Computed values

intermetallic Mg4Ta2Pd3Ir3 (space group P4/mmm, no. 123) / vdW-DF-C09 / formation energy -0.50 eV/atom
Sc2SiSe (space group R-3m, no. 166) / DFT-r2SCAN / formation energy -1.32 eV/atom
C10H6Br2O (space group P2_12_12_1, no. 19) / r2SCAN+rVV10 / formation energy -0.07 eV/atom
ZnAl2SnN4 (zinc aluminum tin nitride) (space group I-4, no. 82) / RPA@r2SCAN / formation energy -0.84 eV/atom
Cu4Zn2Al (space group I4/mmm) / vdW-DF-cx / formation energy 0.06 eV/atom
Mg2CdZnO4 (magnesium cadmium zinc oxide) (space group I-42m, no. 121) / DFT-r2SCAN / formation energy -2.11 eV/atom
CuCoMnO4 (copper cobalt manganese oxide) (space group P4_122, no. 91) / r2SCAN+U / formation energy -1.39 eV/atom
Tl3Mn2PuSe6 (thallium manganese plutonium selenide) (space group C2/m, no. 12) / r2SCAN+rVV10 / formation energy -0.90 eV/atom
Ag2CuAsSe4 (space group Ama2, no. 40) / PET-MAD-S 1.6 (machine-learned potential) / formation energy -0.07 eV/atom
Ti6C2N (space group P4_2/mnm, no. 136) / DFT-r2SCAN / formation energy -0.99 eV/atom
AcCuOS (space group P4/nmm, no. 129) / DFT-r2SCAN / formation energy -2.24 eV/atom
CsAlTe2 (cesium aluminum telluride) (space group I4/mcm, no. 140) / DFT-HSE06 / formation energy -0.94 eV/atom
Ag3IBr6 (space group P2_1, no. 4) / r2SCAN+rVV10 / formation energy -0.23 eV/atom
intermetallic Fe4Ni5 (space group I4/mmm, no. 139) / DFT-PBEsol / formation energy -0.03 eV/atom
Ba3Y2O5Br2 (space group I4/mmm, no. 139) / DFT-r2SCAN / formation energy -3.22 eV/atom
zinc blende HgTe / LAK / formation energy -0.03 eV/atom; vs measured: formation enthalpy = -7.6 kcal/mol (298 K)
Ba3MgSe4 (barium magnesium selenide) (space group Pm-3m, no. 221) / vdW-DF3-opt1 / formation energy -1.74 eV/atom
cubic CaHfF6 / DFT-r2SCAN / formation energy -4.16 eV/atom
Al15Sn8WO32 (aluminum tin tungsten oxide) (space group P1, no. 1) / DFT-r2SCAN / formation energy -2.56 eV/atom
LiNi3Si (space group Cmcm) / DFT-r2SCAN / formation energy -0.36 eV/atom
BaSm2O4 (space group Pnma) / DFT-r2SCAN / formation energy -3.48 eV/atom
TlLa3O6 (thallium lanthanum oxide) (space group Ibca, no. 73), no spin / DFT-r2SCAN / formation energy -2.90 eV/atom
intermetallic Hf3PtCu2Zn3 (space group P-62m, no. 189) / DFT-HSE06 (remark: doubtful: it includes the strain energy of another functional's geometry) / formation energy -0.37 eV/atom
Na2PdSnF8 (sodium palladium tin fluoride) (space group P-1, no. 2) / DFT-r2SCAN / formation energy -2.50 eV/atom